r²SCAN+U run on Cs2NaMnF6 (I4/mmm) finished: Curie temperature = 0.76 K, mean field temperature = 1.1 K, Curie Weiss temperature = 1.1 K, magnon bandwidth = 0.41 meV, spin wave stiffness = 0.71 meV Å², exchange stiffness = 0.01 pJ/m
r²SCAN run on PdPtF6 (R-3) finished: Curie temperature = 51 K, mean field temperature = 60 K, Curie Weiss temperature = 60 K, magnon bandwidth = 25 meV, spin wave stiffness = 111 meV Å², exchange stiffness = 0.85 pJ/m; vs experiment: Curie temperature = 25 K, Curie-Weiss temperature = 22 K (LiSbF6 type)
r²SCAN run on tetragonal Ta2FeRh (P4/mmm) finished: Curie temperature = 318 K, mean field temperature = 382 K, Curie Weiss temperature = 226 K, magnon bandwidth = 152 meV
r²SCAN run on dhcp palladium (P63/mmc) finished: Curie temperature = 416 K, mean field temperature = 491 K, Curie Weiss temperature = 490 K, magnon bandwidth = 863 meV; vs experiment: Pd (fcc, Fm-3m): Curie-Weiss temperature = -228 K (from high-temperature Curie-Weiss fit)